Computed values

| Compound | Space group | Method | Result |
|---|---|---|---|
| SnNiNd | Pnma | r²SCAN | plasma energy ħω_p along a 2.5 eV; ωp (E ∥ b) 3.4 eV; plasma energy along the c axis 2.5 eV |
| Ir2YSi2 | I4/mmm | PBEsol with spin–orbit coupling | ωp 4.3 eV; Fermi-surface rms of the electron group velocity 0.52 ×10⁶ m/s; spin-summed Fermi-level DOS 0.42 per eV per atom; Eliashberg coupling constant λ 0.32; transport electron-phonon coupling constant 0.33; phonon energy at which the cumulative transport electron-phonon coupling reaches half its total 17 meV |
| rocksalt scandium antimonide | Fm-3m | r²SCAN | ωp 2.6 eV; Fermi-surface rms of the electron group velocity 0.69 ×10⁶ m/s; spin-summed Fermi-level DOS 0.14 per eV per atom; Eliashberg coupling constant λ 0.10; transport electron-phonon coupling constant 0.10; phonon energy at which the cumulative transport electron-phonon coupling reaches half its total 25 meV |
| Ni4La3Si4 | Immm | r²SCAN | ωp 3.3 eV; Fermi-surface rms of the electron group velocity 0.32 ×10⁶ m/s; electron–phonon coupling-weighted log-average phonon energy ħω_log 14 meV; root-mean-square phonon energy ħω_2 weighted by electron–phonon coupling 19 meV; λ⟨ω²⟩ 220 meV²; λ-weighted median phonon energy 13 meV |